Computed values

When monoclinic GeLa2Zn2 [C2/m] is calculated with r²SCAN, the magnetization is 0.083 T and the electron spin polarisation at εF is -1 %.
We ran PBEsol on rhombohedral CdO6Sc2Sn [R3] (-0.5% uniaxial deformation along [0001]) and found that its energy at which optical absorption first reaches 10 per micrometre is 3.857 eV, its reflectance R at λ = 589 nm is 15.58 %, its refractive index at 589 nm is 2.304, its extinction coefficient at 589 nm is 0.000, its refractive index at 193 nm is 2.013 and its extinction coefficient at 193 nm is 1.388.
When Sb vacancy in LaPdSbO6 [P312] is calculated with r²SCAN with HSE06 band edges, the number of singly occupied orbitals in the +2 charge state is 1, the number of singly occupied orbitals in the 0 charge state is 1, the number of singly occupied orbitals in the -1 charge state is 2, the number of singly occupied orbitals in the -2 charge state is 1 and the number of singly occupied orbitals in the -3 charge state is 0.00.
When orthorhombic Co3Rh3V2 [Pmmm] is calculated with r²SCAN with spin–orbit coupling, the orbital moment μL of V for spins parallel to the c axis is -0.016 μ_B.